Computed values

formula  space group  method  result
PdK<sub>2</sub>Br<sub>4</sub>  #123  SCAN  volume of the unit cell 233.9 Å³; number of atoms in the cell 7; volume per atom 33.41 Å³
PbO<sub>2</sub>  #164  HSE06+D3  volume of the unit cell 42.36 Å³; number of formula units Z 1
GeAsSe  #52  HSE06+D3  volume of the unit cell (Z = 8) 576.7 Å³
CsCl-type CsF  Pm-3m  r2SCAN meta-GGA  volume of the unit cell 47.92 Å³; number of formula units Z 1; volume per atom 23.96 Å³
Y<sub>2</sub>Sc<sub>3</sub>N<sub>5</sub>  #139  GGA-PBEsol  volume of the unit cell 250.7 Å³; number of formula units Z 2
LuHTeSe  Pm  vdW-DF-cx  volume of the unit cell 202.7 Å³; number of formula units Z 2
Al<sub>2</sub>LuN<sub>3</sub>  #44  AM05  volume of the unit cell (Z = 2) 146.7 Å³
GaZnTiMg  #47  DFT-LDA  volume of the unit cell 60.65 Å³; number of formula units Z 1